According to r2SCAN+rVV10, beta-GeSe₂ has a highest phonon frequency of 335 cm-1, a highest longitudinal phonon frequency at gamma of 335 cm-1, a mean phonon frequency of 160 cm-1, a Debye temperature of the mean phonon frequency of 308 K, a widest phonon gap of 30 cm-1 and a zero point energy of 29.8 meV/atom.
At the r2SCAN+rVV10 level, Ca₂P₂Sr (P3̄m1) shows a highest phonon frequency of 341 cm-1, a highest longitudinal phonon frequency at gamma of 341 cm-1, a mean phonon frequency of 180 cm-1, a Debye temperature of the mean phonon frequency of 344 K, a widest phonon gap of 0 cm-1 and a zero point energy of 33.4 meV/atom.
According to r²SCAN, Li-exchanged natrolite (Li₂Al₂Si₃O₁₀·2H₂O) has a highest phonon frequency of 3737 cm-1, a mean phonon frequency of 695 cm-1, a Debye temperature of the mean phonon frequency of 1332 K, a widest phonon gap of 1836 cm-1, a zero point energy of 129.2 meV/atom and an isochoric specific heat at 298 K of 0.987 J/(g K).
At the r²SCAN level, CuGaSe₄Si (I4̄) shows a highest phonon frequency of 436 cm-1, a highest longitudinal phonon frequency at gamma of 428 cm-1, a mean phonon frequency of 182 cm-1, a Debye temperature of the mean phonon frequency of 348 K, a widest phonon gap of 112 cm-1 and a zero point energy of 33.8 meV/atom.
At the r²SCAN level, Pd4Se (P-421c) shows a highest phonon frequency of 221 cm-1, a mean phonon frequency of 129 cm-1, a Debye temperature of the mean phonon frequency of 248 K, a widest phonon gap of 28 cm-1, a zero point energy of 24.0 meV/atom and an isochoric specific heat at 298 K of 0.238 J/(g K).
At the r²SCAN level, Eu2H3Cl (P-3m1) (remark: may be too low, without LO-TO splitting) shows a highest phonon frequency of 1089 cm-1.
Experimentally, MoS2 (P63/mmc) has a Debye temperature of 290 K (calorimetric, Debye fit near T = 0.3 theta). According to r2SCAN+rVV10, 3R-MoS₂ has a highest phonon frequency of 474 cm-1, a highest longitudinal phonon frequency at gamma of 471 cm-1, a mean phonon frequency of 296 cm-1, a Debye temperature of the mean phonon frequency of 568 K, a widest phonon gap of 43 cm-1 and a zero point energy of 55.1 meV/atom.
According to r²SCAN, Rb2Si4O9 (P63/m) has a highest phonon frequency of 1206 cm-1, a mean phonon frequency of 485 cm-1, a Debye temperature of the mean phonon frequency of 930 K, a widest phonon gap of 149 cm-1, a zero point energy of 90.1 meV/atom and an isochoric specific heat at 298 K of 0.570 J/(g K).
At the r2SCAN+U level, MgO₅V₂ (Cmcm) shows a highest phonon frequency of 1082 cm-1, a highest longitudinal phonon frequency at gamma of 1081 cm-1, a mean phonon frequency of 410 cm-1, a Debye temperature of the mean phonon frequency of 787 K, a widest phonon gap of 209 cm-1 and a zero point energy of 76.3 meV/atom.
At the r2SCAN+rVV10 level, Cd₂HgS₃ (Cc) shows a highest phonon frequency of 299 cm-1, a mean phonon frequency of 166 cm-1, a Debye temperature of the mean phonon frequency of 319 K, a widest phonon gap of 75 cm-1, a zero point energy of 30.9 meV/atom and an isochoric specific heat at 298 K of 0.267 J/(g K).
According to r²SCAN, O₅V₂ (Fdd2) has a highest phonon frequency of 1105 cm-1 and a highest longitudinal phonon frequency at gamma of 1105 cm-1.
At the r2SCAN+rVV10 level, GeSSe (P2₁/c) shows a highest phonon frequency of 405 cm-1, a highest longitudinal phonon frequency at gamma of 405 cm-1, a mean phonon frequency of 199 cm-1, a Debye temperature of the mean phonon frequency of 382 K, a widest phonon gap of 54 cm-1 and a zero point energy of 37.0 meV/atom.
At the r²SCAN level, ordered Hf₀.₈₇₅Zr₀.₁₂₅O₂ (I4̄m2) shows a highest phonon frequency of 731 cm-1, a mean phonon frequency of 359 cm-1, a Debye temperature of the mean phonon frequency of 689 K, a widest phonon gap of 0 cm-1, a zero point energy of 66.8 meV/atom and an isochoric specific heat at 298 K of 0.284 J/(g K).
At the r²SCAN level, O₈PbRe₂ (P31m) shows a highest phonon frequency of 1022 cm-1, a highest longitudinal phonon frequency at gamma of 1015 cm-1, a mean phonon frequency of 369 cm-1, a Debye temperature of the mean phonon frequency of 708 K, a widest phonon gap of 491 cm-1 and a zero point energy of 68.6 meV/atom.
According to r²SCAN, avogadrite (BF₄K) has a highest phonon frequency of 1180 cm-1, a highest longitudinal phonon frequency at gamma of 1180 cm-1, a mean phonon frequency of 400 cm-1, a Debye temperature of the mean phonon frequency of 767 K, a widest phonon gap of 245 cm-1 and a zero point energy of 74.3 meV/atom.
At the r2SCAN+U level, FeO₅Sr₂Y (Cmc2₁) shows a highest phonon frequency of 679 cm-1, a highest longitudinal phonon frequency at gamma of 674 cm-1, a mean phonon frequency of 291 cm-1, a Debye temperature of the mean phonon frequency of 558 K, a widest phonon gap of 18 cm-1 and a zero point energy of 54.1 meV/atom.
Experimentally, F2Mg (P42/mnm) has a Debye temperature of 602 K (rutile, from elastic constants). At the r²SCAN level, rutile F₂Mg shows a highest phonon frequency of 623 cm-1, a highest longitudinal phonon frequency at gamma of 623 cm-1, a mean phonon frequency of 327 cm-1, a Debye temperature of the mean phonon frequency of 626 K, a widest phonon gap of 0 cm-1 and a zero point energy of 60.7 meV/atom.
At the r2SCAN+rVV10 level, S₅Sn₄ (I4/m) shows a highest phonon frequency of 226 cm-1, a mean phonon frequency of 129 cm-1, a Debye temperature of the mean phonon frequency of 248 K, a widest phonon gap of 0 cm-1, a zero point energy of 24.0 meV/atom and an isochoric specific heat at 298 K of 0.340 J/(g K).
At the r2SCAN+rVV10 level, Ba₂CaTe₃ (P3̄m1) shows a highest phonon frequency of 200 cm-1, a highest longitudinal phonon frequency at gamma of 200 cm-1, a mean phonon frequency of 95 cm-1, a Debye temperature of the mean phonon frequency of 182 K, a widest phonon gap of 0 cm-1 and a zero point energy of 17.7 meV/atom.
According to r2SCAN+rVV10, Cl₃FrYb (Pm3̄m) has a highest phonon frequency of 281 cm-1, a highest longitudinal phonon frequency at gamma of 267 cm-1, a mean phonon frequency of 109 cm-1, a Debye temperature of the mean phonon frequency of 209 K, a widest phonon gap of 108 cm-1 and a zero point energy of 20.2 meV/atom.
According to r2SCAN+U, Co5RhO8 (R-3m) has a highest phonon frequency of 698 cm-1, a highest longitudinal phonon frequency at gamma of 688 cm-1, a mean phonon frequency of 423 cm-1, a Debye temperature of the mean phonon frequency of 811 K, a widest phonon gap of 0 cm-1 and a zero point energy of 78.6 meV/atom.
At the r2SCAN+rVV10 level, Ca₄SSeTe₂ (P2/m) shows a highest phonon frequency of 273 cm-1, a highest longitudinal phonon frequency at gamma of 273 cm-1, a mean phonon frequency of 150 cm-1, a Debye temperature of the mean phonon frequency of 287 K, a widest phonon gap of 0 cm-1 and a zero point energy of 27.8 meV/atom.
According to r²SCAN, Ba₃NaO₆Ru (R3̄c) has a highest phonon frequency of 624 cm-1, a mean phonon frequency of 268 cm-1, a Debye temperature of the mean phonon frequency of 514 K, a widest phonon gap of 24 cm-1, a zero point energy of 49.9 meV/atom and an isochoric specific heat at 298 K of 0.368 J/(g K).
At the r²SCAN level, ordered Mg₂Ge₀.₅Si₀.₅ (R3̄m) shows a highest phonon frequency of 349 cm-1, a highest longitudinal phonon frequency at gamma of 335 cm-1, a mean phonon frequency of 213 cm-1, a Debye temperature of the mean phonon frequency of 409 K, a widest phonon gap of 0 cm-1 and a zero point energy of 39.7 meV/atom.
At the r²SCAN level, B₁₆Co₅ (Pmma) shows a highest phonon frequency of 1090 cm-1, a mean phonon frequency of 545 cm-1, a Debye temperature of the mean phonon frequency of 1045 K, a widest phonon gap of 76 cm-1, a zero point energy of 101.3 meV/atom and an isochoric specific heat at 298 K of 0.661 J/(g K).
According to r²SCAN, B₂CaLi₄O₆ (Pnnm) has a highest phonon frequency of 1394 cm-1, a mean phonon frequency of 504 cm-1, a Debye temperature of the mean phonon frequency of 967 K, a widest phonon gap of 277 cm-1, a zero point energy of 93.8 meV/atom and an isochoric specific heat at 298 K of 1.13 J/(g K).
As measured, Ga2Te3 (zinc-blende, F-43m) has a Debye temperature of 245 K (polycrystal, from elastic constants, sound velocities). According to r2SCAN+rVV10, Ga2Te3 (Imm2) has a highest phonon frequency of 243 cm-1, a highest longitudinal phonon frequency at gamma of 241 cm-1, a mean phonon frequency of 126 cm-1, a Debye temperature of the mean phonon frequency of 242 K, a widest phonon gap of 25 cm-1 and a zero point energy of 23.4 meV/atom.
According to r2SCAN+rVV10, Bi₂CaCs₂Eu (P4̄m2) has a highest phonon frequency of 174 cm-1, a highest longitudinal phonon frequency at gamma of 168 cm-1, a mean phonon frequency of 74 cm-1, a Debye temperature of the mean phonon frequency of 142 K, a widest phonon gap of 22 cm-1 and a zero point energy of 13.8 meV/atom.
At the r²SCAN level, GaSiY (Imma) shows a highest phonon frequency of 440 cm-1, a mean phonon frequency of 197 cm-1, a Debye temperature of the mean phonon frequency of 378 K, a widest phonon gap of 59 cm-1, a zero point energy of 36.7 meV/atom and an isochoric specific heat at 298 K of 0.366 J/(g K).
At the r²SCAN level, Cl₆OYb₄ (P6₃mc) shows a highest phonon frequency of 432 cm-1, a highest longitudinal phonon frequency at gamma of 432 cm-1, a mean phonon frequency of 154 cm-1, a Debye temperature of the mean phonon frequency of 295 K, a widest phonon gap of 165 cm-1 and a zero point energy of 28.6 meV/atom.
At the r2SCAN+rVV10 level, CsErS2 (R-3m) shows a highest phonon frequency of 297 cm-1, a highest longitudinal phonon frequency at gamma of 297 cm-1, a mean phonon frequency of 155 cm-1, a Debye temperature of the mean phonon frequency of 297 K, a widest phonon gap of 37 cm-1 and a zero point energy of 28.8 meV/atom.
At the r²SCAN level, C₂RuU₂ (I4/mmm) shows a highest phonon frequency of 581 cm-1, a mean phonon frequency of 248 cm-1, a Debye temperature of the mean phonon frequency of 476 K, a widest phonon gap of 177 cm-1, a zero point energy of 46.1 meV/atom and an isochoric specific heat at 298 K of 0.178 J/(g K).